DFT results

## Ag2AuSbS3 (Cc)
HSE results
calculated band gap: 1.97 eV

## Li$_2$ZnS$_2$ (Fdd2)
r²SCAN results
calculated band gap: 3.58 eV

## L12 scandium trialuminide, at a pressure of 5 GPa
r²SCAN results
calculated band gap: 0.00 eV

## Li$_2$TaVO$_6$ (R3)
DD-r²SCANH with spin-orbit coupling results
calculated band gap: 4.33 eV

## CaMgF$_4$ (Cmc2$_1$)
HSE results
calculated band gap: 9.07 eV

## KSnP (P6$_3$mc)
HSE results
calculated band gap: 1.54 eV

## GaBP2 (R3m)
PBE0@PBE results
calculated band gap: 1.68 eV

## TiGe$_2$O$_6$ (C2)
PBE0 results
calculated band gap: 6.80 eV

## NbReF$_8$ (Cmmm)
r²SCAN results
calculated band gap: 1.25 eV

## wurtzite GaN (P63mc)
DFT-LDA results
calculated band gap: 1.97 eV
observed: band gap 3.39 eV (300 K)

## ZnTe (F-43m)
HSE06+D3(BJ) results
calculated band gap: 2.28 eV
observed: band gap 2.25 eV (sphalerite, at Γ)

## CdSe (P63/mmc)
DFT-LDA results
calculated band gap: 0.00 eV
observed: CdSe (hexagonal, P63mc): band gap 1.8 eV